First-principles data

| Formula | Space group | System | Theory | ΔE_ads(H2O) at the HSE06 level [eV] |
|---|---|---|---|---|
| Ra2CeRuO6 | Fm-3m | (1 1 1) surface plane | the study of adsorption in HSE06 (starting from r2SCAN's structures) | -1.00 |